{"formula": "In4PAsBiSb", "sg": "#6", "xc": "GGA-PBEsol", "volume of the unit cell [Å³]": 501.2, "number of formula units Z": 2}
{"formula": "CuCrOS", "sg": "#6", "xc": "GGA-PBEsol", "volume of the unit cell [Å³]": 100.5, "number of atoms in the cell": 8, "volume per atom [Å³]": 12.56}
{"formula": "La5Sn2Se2", "sg": "Cmce", "xc": "r2SCAN+rVV10", "volume of the unit cell (Z = 4) [Å³]": 1079}
{"formula": "cubic lanthanum aluminate", "sg": "#221", "xc": "GGA-PBE", "volume of the unit cell (5 atoms) [Å³]": 55.60}
{"formula": "TaSi5C6", "sg": "#146", "xc": "GGA-PBE", "volume of the unit cell (hexagonal axes, Z = 3) [Å³]": 398.5, "volume per atom [Å³]": 11.07}
{"formula": "CrNi2", "sg": "#62", "xc": "HSE06 hybrid DFT", "volume of the unit cell [Å³]": 126.4, "number of formula units Z": 4, "volume per atom [Å³]": 10.53}
{"formula": "MnCo3Ni", "sg": "R3m", "xc": "PET-OMat-S (machine-learned potential)", "volume of the unit cell (hexagonal axes, 15 atoms) [Å³]": 162.7}
{"formula": "KRb3SeS4", "sg": "#160", "xc": "GGA-PBE", "volume of the unit cell (hexagonal axes) [Å³]": 928.7, "number of formula units Z": 3}
{"formula": "WReB", "sg": "#12", "xc": "r2SCAN meta-GGA", "volume of the unit cell [Å³]": 142.4, "number of formula units Z": 4}
{"formula": "CdZn4Se5", "sg": "R3m", "xc": "PET-OMAD-S (machine-learned potential)", "volume of the unit cell (hexagonal axes) [Å³]": 704.0, "number of atoms in the cell": 30, "volume per atom [Å³]": 23.47}
{"formula": "sulvanite-type Cu3NbTe4", "sg": "#215", "xc": "r2SCAN meta-GGA", "volume of the unit cell [Å³]": 215.8, "number of atoms in the cell": 8}
{"formula": "tantalum ditelluride", "sg": "#194", "xc": "BEEF-vdW", "volume of the unit cell (12 atoms) [Å³]": 341.1, "volume per atom [Å³]": 28.43}
{"formula": "Pu4SeS3", "sg": "Pm-3m", "xc": "DFT-LDA", "volume of the unit cell [Å³]": 167.4, "number of atoms in the cell": 8, "volume per atom [Å³]": 20.93}
{"formula": "Nd2MoN4", "sg": "#70", "xc": "r2SCAN meta-GGA", "volume of the unit cell (Z = 8) [Å³]": 910.6, "volume per atom [Å³]": 16.26}
{"formula": "zinc-blende InP", "sg": "F-43m", "xc": "r2SCAN meta-GGA", "volume of the unit cell [Å³]": 206.1, "number of atoms in the cell": 8}
{"formula": "RbBi2F7", "sg": "#164", "xc": "HSE06 hybrid DFT", "volume of the unit cell [Å³]": 157.2, "number of atoms in the cell": 10}
{"formula": "ZrSnTi2Te8", "sg": "#12", "xc": "vdW-DF3-opt1", "volume of the unit cell (Z = 2) [Å³]": 692.5}
{"formula": "CsLiTe", "sg": "#187", "xc": "r2SCAN meta-GGA", "volume of the unit cell [Å³]": 113.6, "number of atoms in the cell": 3, "volume per atom [Å³]": 37.86}
{"formula": "BaCu2S2", "sg": "#164", "xc": "PBEsol+D3", "volume of the unit cell [Å³]": 94.09, "number of atoms in the cell": 5}
{"formula": "HfMoSi2N5", "sg": "#160", "xc": "r2SCAN meta-GGA", "volume of the unit cell (hexagonal axes) [Å³]": 290.0, "number of formula units Z": 3, "volume per atom [Å³]": 10.74}
{"formula": "Gd3Al5O12", "sg": "Ia-3d", "xc": "r2SCAN meta-GGA", "volume of the unit cell [Å³]": 1775, "number of atoms in the cell": 160}
{"formula": "RaMgCl4", "sg": "#88", "xc": "r2SCAN+rVV10", "volume of the unit cell [Å³]": 713.3, "number of atoms in the cell": 24}
{"formula": "CsRbPtCl3Br3", "sg": "#160", "xc": "r2SCAN meta-GGA", "volume of the unit cell (hexagonal axes, Z = 3) [Å³]": 854.5}
{"formula": "Rb4AuBr3", "sg": "#65", "xc": "r2SCAN+D4", "volume of the unit cell (16 atoms) [Å³]": 658.5, "volume per atom [Å³]": 41.16}